Computed values

DFT-r2SCAN gives Pd3Zn3Al (R-3m) an abs(C$_Q$) for Zn of 20.2 MHz, a max. NQR freq. (Zn) of 6.07 MHz, an electric field gradient V$_{zz}$ at Al of 2.81 ×10²¹ V/m², a η of the EFG at Al of 0.00, an abs(C$_Q$) for Al of 9.97 MHz and a max. NQR freq. (Al) of 2.99 MHz.
r2SCAN+rVV10 gives triclinic Ag$_2$Cl$_8$PbZr (No. 2) an abs(C$_Q$) for Zr of 22.9 MHz and a max. NQR freq. (Zr) of 6.44 MHz.
DFT-r2SCAN gives Ba2In2Sn2As (C2/m) an abs(C$_Q$) for As of 151 MHz and a max. NQR freq. (As) of 75.5 MHz.
DFT-r2SCAN gives tetragonal CaIn$_2$La (No. 139) an abs(C$_Q$) for La of 20.5 MHz, a max. NQR freq. (La) of 4.39 MHz, an electric field gradient V$_{zz}$ at In of -8.65 ×10²¹ V/m², a η of the EFG at In of 0.66, an abs(C$_Q$) for In of 161 MHz and a max. NQR freq. (In) of 25.9 MHz.
DFT-r2SCAN predicts that LaZnGa (P63/mmc) has an abs(C$_Q$) for Zn of 26.4 MHz, a max. NQR freq. (Zn) of 7.92 MHz, an electric field gradient V$_{zz}$ at Ga of 1.62 ×10²¹ V/m², a η of the EFG at Ga of 0.00, an abs(C$_Q$) for Ga of 6.68 MHz and a max. NQR freq. (Ga) of 3.34 MHz.
DFT-r2SCAN predicts that tetragonal GaGe$_3$Ir$_4$La$_2$ (No. 115) has an abs(C$_Q$) for Ga of 10.7 MHz and a max. NQR freq. (Ga) of 5.37 MHz.
DFT-r2SCAN gives monoclinic AlMgZn$_3$ (No. 11) an abs(C$_Q$) for Al of 3.20 MHz and a max. NQR freq. (Al) of 0.930 MHz.
DFT-r2SCAN predicts that SrLaPdPt (Amm2) has an abs(C$_Q$) for La of 29.9 MHz, a max. NQR freq. (La) of 6.30 MHz, an electric field gradient V$_{zz}$ at Pd of 6.41 ×10²¹ V/m², a η of the EFG at Pd of 0.81, an abs(C$_Q$) for Pd of 102 MHz and a max. NQR freq. (Pd) of 27.9 MHz.
DFT-r2SCAN predicts that tetragonal GeSn$_3$Sr$_2$Zn$_4$ (No. 115) has an abs(C$_Q$) for Ge of 60.1 MHz and a max. NQR freq. (Ge) of 10.0 MHz.
DFT-r2SCAN gives KHgZnF6 (P-31c) an abs(C$_Q$) for Zn of 3.72 MHz, a max. NQR freq. (Zn) of 1.11 MHz, an electric field gradient V$_{zz}$ at F of 11.7 ×10²¹ V/m² and a η of the EFG at F of 0.62.
r2SCAN+rVV10 gives trigonal Br$_6$CeLiRb (No. 163) an abs(C$_Q$) for Li of 0.0094 MHz, a max. NQR freq. (Li) of 0.0047 MHz, an electric field gradient V$_{zz}$ at Ce of -0.71 ×10²¹ V/m², a η of the EFG at Ce of 0.00, an electric field gradient V$_{zz}$ at Br of 7.81 ×10²¹ V/m² and a η of the EFG at Br of 0.52.
DFT-r2SCAN gives Sc3Cu2Ga (P4/mmm) an abs(C$_Q$) for Ga of 13.9 MHz and a max. NQR freq. (Ga) of 6.96 MHz.